Calculations on orthorhombic Cu2SeSO8 [Amm2, orthorhombic] with SevenNet-0 (machine-learned potential) yield a unit cell volume of 291.6 Å³, a number of atoms in the cell of 24 and a volume per atom of 12.15 Å³.
Calculations on MgV2O6 [C2/m] with PBEsol yield a unit cell volume of 236.8 Å³ and a number of atoms in the cell of 18.
With PET-OMAD-S (machine-learned potential), we obtain for hexagonal HfZrN2 [P-6m2, hexagonal] a unit cell volume of 46.13 Å³ and a number of formula units Z of 1.
With PBEsol, we obtain for orthorhombic CuInO2 [Pna21, orthorhombic] a unit cell volume of 224.8 Å³ and a number of formula units Z of 4.
Calculations on LuRhF6 [R-3] with rev-vdW-DF2 yield a volume of the conventional unit cell (hexagonal axes, Z = 3) of 328.4 Å³ and a volume per atom of 13.69 Å³.
Calculations on Al3Se2 [R-3m] with r2SCAN yield a unit-cell volume (hexagonal axes, 15 atoms) of 296.7 Å³.
Calculations on trigonal ZrSSe [P-3m1, trigonal] with GFN1-xTB (tight binding) (remark: doubtful: it relaxed to a cell whose proportions differ from the given one's by over 8%) yield a unit cell volume (Z = 2) of 137.7 Å³.
Calculations on Si3Ge2Sn [Imm2] with r2SCAN yield a volume of the conventional unit cell (12 atoms) of 277.5 Å³.
With PBE+U, we obtain for Cs6Mn2O5 [P42/mnm] a conventional cell volume (26 atoms) of 721.0 Å³.
Calculations on Cs3SeO4H [P-43m] with PBEsol yield a cell volume V of 222.2 Å³ and a number of formula units Z of 1.
With PBEsol, we obtain for rhombohedral Sn3GeO8 [R-3, rhombohedral] a unit-cell volume (hexagonal axes) of 378.1 Å³, a number of formula units Z of 3 and a volume per atom of 10.50 Å³.
Calculations on Ti3Al5 [Pmm2] with LDA yield a unit-cell volume (Z = 1) of 125.3 Å³.